DFT results

- Au$_{2}$Ga$_{2}$Se$_{3}$S (space group C2): r²SCAN E_above_hull 71 meV/atom, energy of cohesion 3.31 eV/atom, crystallographic density D$_{x}$ 6.94 g/cc, formation enthalpy with spin-orbit coupling -0.413 eV/atom
- rocksalt gallium mononitride: r²SCAN E_above_hull 475 meV/atom, energy of cohesion 3.99 eV/atom, crystallographic density D$_{x}$ 7.42 g/cc; vs experiment: GaN (P63mc): cohesive energy = 4.48 eV per atom; GaN (wurtzite, P63mc): density = 6.085 g/cm³